r²SCAN+rVV10 predicts that Cs2NpAt6 (space group Fm-3m) has a first-neighbor distance r(Np–At) of 3.08 Å and a first-neighbor distance r(Cs–At) of 4.27 Å.
r2SCAN predicts that AuTiSi2 (space group Cmcm, No. 63) has a nearest-neighbour Si–Si distance of 2.33 Å, a first-neighbor distance r(Au–Si) of 2.43 Å and a first-neighbor distance r(Ti–Si) of 2.55 Å.
r2SCAN gives Sn4CuIr3La2 (space group P-4m2, No. 115) a first-neighbor distance r(Ir–Sn) of 2.59 Å, a first-neighbor distance r(Cu–Sn) of 2.64 Å and a first-neighbor distance r(La–Ir) of 3.45 Å.
r2SCAN predicts that Zr2S3 (space group C2/m, No. 12) has a first-neighbor distance r(Zr–S) of 2.53 Å.
r²SCAN+U+rVV10 gives CrNiRbCl6 (space group P312, No. 149) a first-neighbor distance r(Cr–Cl) of 2.36 Å, a first-neighbor distance r(Ni–Cl) of 2.41 Å and a first-neighbor distance r(Rb–Cl) of 3.23 Å.
r2SCAN gives Li3Dy2HoSe6 (space group C2/m) a first-neighbor distance r(Li–Se) of 2.83 Å, a first-neighbor distance r(Ho–Se) of 2.84 Å and a first-neighbor distance r(Dy–Se) of 2.85 Å.
r2SCAN gives K2O2F2 (space group P21/c, No. 14) a nearest-neighbour O–O distance of 1.20 Å and a first-neighbor distance r(K–F) of 2.61 Å.
r2SCAN predicts that ZnY4Se2S (space group P2/m, No. 10) has a first-neighbor distance r(Y–Zn) of 2.80 Å, a first-neighbor distance r(Y–S) of 2.81 Å and a first-neighbor distance r(Y–Se) of 2.91 Å.
r²SCAN+rVV10 gives Fr2PaPo3 (space group C2/m) a first-neighbor distance r(Pa–Po) of 3.20 Å and a first-neighbor distance r(Fr–Po) of 3.72 Å.
r2SCAN gives Pd9Mn2As (space group P4/mmm, No. 123) a first-neighbor distance r(Mn–Pd) of 2.74 Å, a first-neighbor distance r(Pd–As) of 2.76 Å and a nearest-neighbour Pd–Pd distance of 2.76 Å.
r²SCAN+rVV10 predicts that C17H11Cl2N3O (space group P-1, No. 2) has a first-neighbor distance r(C–H) of 1.08 Å, a first-neighbor distance r(C–O) of 1.23 Å, a first-neighbor distance r(C–N) of 1.32 Å, a nearest-neighbour C–C distance of 1.35 Å and a first-neighbor distance r(C–Cl) of 1.73 Å.
r2SCAN predicts that Hf3ZrAs4 (space group P3m1) has a first-neighbor distance r(Hf–As) of 2.64 Å and a first-neighbor distance r(Zr–As) of 2.67 Å.
r2SCAN predicts that SnY3Li3S8 (space group R-3m, No. 166) has a first-neighbor distance r(Sn–S) of 2.59 Å, a first-neighbor distance r(Li–S) of 2.69 Å and a first-neighbor distance r(Y–S) of 2.71 Å.
r²SCAN+rVV10 gives TaS4 (space group C2/c, No. 15) a nearest-neighbour S–S distance of 2.07 Å and a first-neighbor distance r(Ta–S) of 2.48 Å.
r2SCAN predicts that RhPd2Te4 (space group C2/m, No. 12) has a first-neighbor distance r(Pd–Te) of 2.68 Å and a first-neighbor distance r(Rh–Te) of 2.70 Å.
r2SCAN predicts that LiBa3RuO6 (space group R-3c) has a first-neighbor distance r(Ru–O) of 1.98 Å, a first-neighbor distance r(Li–O) of 2.31 Å and a first-neighbor distance r(Ba–O) of 2.65 Å.